Ga0.9375In0.0625As/In0.375Al0.5Ga0.125As on In0.25Al0.75As(001)
functional: HSE06 + spin-orbit coupling
conduction band lineup (In0.375Al0.5Ga0.125As measured from Ga0.9375In0.0625As): 0.283 eV
valence band lineup (Ga0.9375In0.0625As measured from In0.375Al0.5Ga0.125As): 0.298 eV
theoretical Eg(In0.0625Ga0.9375As): 0.945 eV
theoretical Eg(In0.375Al0.5Ga0.125As): 1.53 eV

SrSc2O4 (space group Ama2)
functional: PBEsol
lowest optical-branch frequency at the BZ center (negative for an imaginary mode): -51.90 cm-1
mean clamped-ion dielectric constant: 3.521
directionally averaged long-wavelength refractive index: 1.876

NbRhGe (space group Pnma)
functional: HSE06 + spin-orbit coupling
intrinsic Saa(300 K): 20 μV K⁻¹
intrinsic Saa(600 K): 26 μV K⁻¹
intrinsic Saa(900 K): 30 μV K⁻¹
intrinsic Seebeck coefficient along the b axis at 300 K: 9 μV K⁻¹
intrinsic Seebeck coefficient along the b axis at 600 K: 4 μV K⁻¹
intrinsic Seebeck coefficient along the b axis at 900 K: 2 μV K⁻¹

GaTi8N4(310) surface (space group I4/m), Ti termination above Ti
functional: r2SCAN
E_vac − EF: 3.8 eV

KLuO2 (space group P63/mmc), at 5 GPa
functional: HSE06+BSE
remark: doubtful
binding energy Eb of the lowest-energy direct exciton: 0.786 eV
spectral position of the lowest-energy bright exciton: 5.108 eV
n_BSE(589 nm): 1.931

Sn3PtNi12 (space group P4/mmm)
functional: PBEsol
near-Fermi-level density of states (DOS, window half-width ≈ 0.4 eV): 1.155 states/eV per atom
spin polarization ratio near the Fermi energy: -9.38 %
largest on-site spin moment: 0.234 Bohr magnetons

Rh3ZnC (space group Pm-3m)
functional: r2SCAN
volume: 13 Å³/atom

Mn2VO4 (space group Cm)
functional: r2SCAN+U shifted to the HSE06 gap
theoretical excess of the optical onset over the energy gap: 0.07 eV
lowest photon energy with direct absorption coefficient α_dir ≥ 10 μm⁻¹: 1.31 eV
589 nm absorption coefficient due to k-conserving transitions: 34 per μm
theoretical maximum power conversion efficiency of a 0.5 μm thick solar cell from direct absorption: 30.6 %

GeSbTe3 (space group R-3)
functional: r2SCAN+rVV10
enthalpy of formation: -0.1 eV/atom

Ho2SbO2 (space group I4/mmm)
functional: r2SCAN
unscreened free-carrier plasma energy ħω_p: 4.82 eV
minimum principal-axis bare plasma energy ħω_p,min: 0.32 eV
first (lowest) plasmon energy: 2.33 eV
spectral width of the transmission window above the plasmon: 0.66 eV
solar absorptivity of the opaque material: 46 %

Fe2Co2Al3Si (space group P4/mmm), +1% uniaxial deformation along [001]
functional: PBEsol+DMFT
largest long-lived d-shell local moment in the paramagnetic state: 0.421 Bohr magnetons
largest equal-time local magnetic moment of any d shell: 1.659 Bohr magnetons
quasiparticle mass enhancement factor m*/mb: 1.529

Al5As3S3 (space group Pmm2)
functional: HSEsol
ε∞: 6.03
min ω_opt(Γ): 62 cm-1
max. Gamma-point phonon frequency (incl. LO/TO splitting): 557 cm-1

hexagonal BeO(10-10) grown on tetragonal HgI2(001)
functional: r2SCAN+rVV10 with HSE06 band edges
valence band lineup (BeO measured from HgI2): -1.72 eV
conduction band lineup (BeO measured from HgI2): 6.11 eV

emplectite BiCuS2
functional: r2SCAN+rVV10 and r2SCAN
hole Fröhlich coupling constant: 1.63
binding energy of the hole polaron: 36 meV
effective longitudinal optical phonon frequency: 21 meV

MgSc2Nb3N6 (space group C2/m)
functional: r2SCAN
D(EF): 0.26 per eV per atom

Bi2O2S (space group Pnnm)
functional: r2SCAN
incompressibility: 57 GPa

TiFe4In (space group F-43m)
functional: r2SCAN
remark: doubtful
near-Fermi-level density of states (DOS, window half-width ≈ 0.2 eV): 0.806 states/eV per atom
spin polarization ratio near the Fermi energy: -34.43 %
isotropic shear modulus μ (Hill approximation): 80.43 GPa
polycrystalline Young's modulus (Hill): 197.8 GPa
elastic constant C11: 207.2 GPa
elastic constant C12: 79.02 GPa

Ti5MoFe4 (space group P4/mmm)
functional: r2SCAN
stiffness matrix element C11: 349 GPa
stiffness matrix element C12: 136 GPa
stiffness matrix element C13: 117 GPa
stiffness matrix element C33: 351 GPa
stiffness matrix element C44: 75.0 GPa
stiffness matrix element C66: 72.7 GPa

CrWN2 (space group Cm), molybdenum atom occupying a tungsten lattice site, site fraction 1/8
functional: MACE-MPA-0 (machine-learned potential)
substitution energy E_sub: -0.2 eV

Ti(SeO3)2 (space group P2_1/c)
functional: r2SCAN
DOS effective mass md* of the conduction band: 4.1 m_e
effective DOS Nc (T = 300 K): 2.1e+20 cm^-3
ΔE to next CB: 0.00 eV
effective mass of holes: 4.0 m_e
valence band DOS mass: 7.1 m_e
Nv at 300 K: 4.7e+20 cm^-3

BaSrZnAg (space group F-43m)
functional: HSE06
theoretical energy band gap: 0.0 eV

TaNi (space group P63/mmc), Ag substituting for Ni, 1 in 18
functional: TM
near-Fermi-level density of states (DOS, window half-width ≈ 0.4 eV): 1.083 states/eV per atom

Sr2Au6InAl (space group C2/m)
functional: r2SCAN
average partial charge on strontium by Bader partitioning: 1.50 e
average partial charge on gold by Bader partitioning: -0.89 e
average partial charge on indium by Bader partitioning: 0.46 e
average partial charge on aluminum by Bader partitioning: 1.88 e

Hf2PdPt3 (space group P4mm)
functional: r2SCAN
density of states at the Fermi level with spin-orbit coupling: 0.59 per eV per atom

LaAu2Ge2 (space group I4/mmm)
functional: LAK
P-wave velocity: 3.60 km s⁻¹
vT: 1.90 km s⁻¹
TD: 224 K

Y2Pt4Ga3Sn (space group P-4m2)
functional: r2SCAN
unscreened free-carrier plasma energy ħω_p: 4.29 eV
minimum principal-axis bare plasma energy ħω_p,min: 3.46 eV
first (lowest) plasmon energy: 14.33 eV
−ε′/ε″ (633 nm): 0.24
solar absorptivity of the opaque material: 41 %
luminous transmittance of a 10 nm thick film: 32 %

epsilon-MoO3, +1.5% uniaxial deformation along [100]
functional: HSE06+BSE
binding energy Eb of the lowest-energy direct exciton: 1.329 eV
spectral position of the lowest-energy bright exciton: 3.748 eV
n_BSE(589 nm): 2.438
measured: unstrained MoO3 (Pnma): refractive index 2.3

Sc2NbGe2 (space group P4/mbm)
functional: r2SCAN
Ge 4p orbital occupancy per atom: 3.1
occupied Ge 4p band center relative to the Fermi level: -2.71 eV

AgHg2GaS4 (space group I-42m), sulfur vacancy
functional: the study of a defect in DD-RSH-CAM (with r2SCAN's lattice and size correction)
DD-RSH-CAM energy separation between the deepest anion vacancy level and the nearer band edge: 0.46 eV
donor level below the CBM (DD-RSH-CAM): 0.46 eV

LuCu2O4 (space group I4_1/a)
functional: r2SCAN
pressure derivative of the band gap: -4.2 meV/GPa
theoretical band gap volume deformation potential: 0.76 eV
theoretical V(∂Eg^dir/∂V): 0.65 eV
d(log moment)/d(log volume): 0.19
bulk modulus: 180 GPa

Na2ZnS2 (space group Ibam), p-type conduction
functional: HSE06 + spin-orbit coupling
peak thermoelectric power factor per relaxation time at 300 K: 13 ×10¹⁰ W/(m K² s)
peak thermoelectric power factor per relaxation time at 600 K: 29 ×10¹⁰ W/(m K² s)
peak thermoelectric power factor per relaxation time at 900 K: 36 ×10¹⁰ W/(m K² s)

Zr2VC3 (space group Immm)
functional: PBEsol
ρ(300 K): 78 μΩ-cm